Simulation summary

Q: What does r²SCAN give for Ti2ReB2 (P4/mbm, No. 127)?
A: The Re NQCC (absolute value) is 869 MHz, the highest nuclear quadrupole resonance frequency of rhenium is 261 MHz, the EFG Vzz (B) is 0.41 ×10²¹ V/m², the ηQ(B) is 0.17, the B NQCC (absolute value) is 0.405 MHz and the highest nuclear quadrupole resonance frequency of boron is 0.204 MHz.